Compound  Method  Remark  Result
Si0.5Ge0.5/Si0.375Ge0.625 on Si0.5Ge0.5(001)  HSE06+SOC  -  ΔE$_{v}$ (Si$_{0.5}$Ge$_{0.5}$ relative to Si$_{0.375}$Ge$_{0.625}$) -0.134 eV; calculated energy gap of Si$_{0.5}$Ge$_{0.5}$ 0.968 eV; calculated energy gap of Si$_{0.375}$Ge$_{0.625}$ 0.936 eV
Mg$_{0.25}$Zn$_{0.75}$O/ZnO, pseudomorphic on ZnO(0001)  HSE06+SOC  this method failed a lab check: barrier for holes  ΔE$_{v}$ (Mg$_{0.25}$Zn$_{0.75}$O relative to ZnO) -0.203 eV